Computed values

Al7 B1 N8 in Cm was studied in r2SCAN, quasi-harmonic to first order, at constant pressure, with the electrons' part, if any, where its C<sub>p</sub>(300 K) from r2SCAN equals 237 J/(mol K).
CaHfN2 in R-3m was studied in r2SCAN, quasi-harmonic to first order, at constant pressure, with the electrons' part, if any, where its C<sub>p</sub>(300 K) from r2SCAN equals 80.4 J/(mol K).
Cd1 O6 Sb2 in P-31m was studied in r2SCAN, quasi-harmonic to first order, at constant pressure, with the electrons' part, if any, where its C<sub>p</sub>(300 K) from r2SCAN equals 167.4 J/(mol K).
Within r2SCAN+rVV10, quasi-harmonic to first order, at constant pressure, with the electrons' part, if any, Sb1 Si1 Te3 in R-3 is found to have a C<sub>p</sub>(300 K) from r2SCAN of 118.5 J/(mol K).
Within r2SCAN, quasi-harmonic to first order, at constant pressure, with the electrons' part, if any, As4 Cd1 Ga4 S1 in R3m is found to have a C<sub>p</sub>(300 K) from r2SCAN of 233 J/(mol K).
Within r2SCAN, quasi-harmonic to first order, at constant pressure, with the electrons' part, if any, beryllium telluride (BeTe) in F-43m is found to have a C<sub>p</sub>(300 K) from r2SCAN of 42.0 J/(mol K).
CuAu-I-type Ga<sub>2</sub>SbAs was studied in r2SCAN+rVV10, quasi-harmonic to first order, at constant pressure, with the electrons' part, if any, where its C<sub>p</sub>(300 K) from r2SCAN equals 94.4 J/(mol K).
Ge4 Mn4 Zr3 in Immm was studied in r2SCAN, quasi-harmonic to first order, at constant pressure, with the electrons' part, if any, where its C<sub>p</sub>(300 K) from r2SCAN equals 264 J/(mol K).
Cs2 S1 Se2 Sn1 in C2/m was studied in r2SCAN+rVV10, quasi-harmonic to first order, at constant pressure, with the electrons' part, if any, where its C<sub>p</sub>(300 K) from r2SCAN equals 148.2 J/(mol K).
Hf1 N1 Ti1 in Cmmm was studied in r2SCAN, quasi-harmonic to first order, at constant pressure, with the electrons' part, if any, where its C<sub>p</sub>(300 K) from r2SCAN equals 62.7 J/(mol K).
SrGd2O4 in Pnma was studied in r2SCAN, quasi-harmonic to first order, at constant pressure, with the electrons' part, if any, where its C<sub>p</sub>(300 K) from r2SCAN equals 152.6 J/(mol K).
Within r2SCAN, quasi-harmonic to first order, at constant pressure, with the electrons' part, if any, RuPdAs6 in Pn-3 is found to have a C<sub>p</sub>(300 K) from r2SCAN of 186.4 J/(mol K).
La6 Ni6 P17 in I-43m was studied in r2SCAN, quasi-harmonic to first order, at constant pressure, with the electrons' part, if any, where its C<sub>p</sub>(300 K) from r2SCAN equals 650 J/(mol K).
Mg1 O8 Ra1 Si2 Sr2 in P-3m1 was studied in r2SCAN, quasi-harmonic to first order, at constant pressure, with the electrons' part, if any, where its C<sub>p</sub>(300 K) from r2SCAN equals 263 J/(mol K).
Co1 Cr1 Si1 in Pnma was studied in r2SCAN, quasi-harmonic to first order, at constant pressure, with the electrons' part, if any, where its C<sub>p</sub>(300 K) from r2SCAN equals 64.5 J/(mol K).
Within r2SCAN, quasi-harmonic to first order, at constant pressure, with the electrons' part, if any, Al2 Ge3 La2 in C2/m is found to have a C<sub>p</sub>(300 K) from r2SCAN of 169.4 J/(mol K).